compound	symmetry	functional	remark	formation energy per atom [eV/atom]
GaIn2BAs4	P3m1	r²SCAN-L	-	-0.03
TaPd	P4/nmm	LDA+SOC	-	-0.38
CaVAsO6	P-31c	r2SCAN meta-GGA	-	-2.31
PdP3	Im-3	DFT (PBEsol)	-	-0.35
Ag2Mo2O7	P-1	B3LYP	it relaxed far from the starting structure	-1.62
NaLi2Lu3S6	C2/m	DFT (PBEsol)	-	-1.87
Sc3Cu2Hg	P4/mmm	BEEF-vdW	-	-0.27
BaZn2Al3	P6/mmm	DFT-LDA	-	-0.26
Co2PdAl3	P4/mmm	GAM	doubtful: it includes the strain energy of another functional's geometry	-0.57
Ag3GeS4	Pmn21	r2SCAN meta-GGA	-	-0.23
U4Os7Si6	I4/mmm	r2SCAN meta-GGA	-	-0.58
Ba2Re6S11	R-3c	r2SCAN meta-GGA	-	-1.06